Simulation summary

Task: estimate the r²SCAN result for hexagonal SrLiAs (space group P6₃/mmc, hexagonal).
Answer: lattice parameter a 4.480 Å, lattice parameter c 8.189 Å, volumetric mass density 3.954 g/cm³ and mean nearest-neighbor separation 2.824 Å

Task: estimate the r²SCAN result for B2 IrSc.
Answer: highest phonon frequency ω_max 354 cm^-1, centroid of the phonon DOS 182 cm^-1, Debye temperature from the first moment of the phonon density of states 349 K, largest phonon band gap 46 cm^-1, ZPE 33.8 meV atom⁻¹ and cv at 298 K 0.195 J/(g K)

Task: estimate the r²SCAN result for monoclinic TlCsCO₃ (space group C2/m, monoclinic).
Answer: electric field gradient (EFG) Vzz at carbon nuclei 2.94 ×10²¹ V/m² and (Vxx − Vyy)/Vzz at the C site 0.26

Q: What does r²SCAN+rVV10 give for the (112) surface of Al2SbAs (space group P-4m2) (ending in Al over AlSbAs)?
A: The specific surface energy is 0.8 J/m2.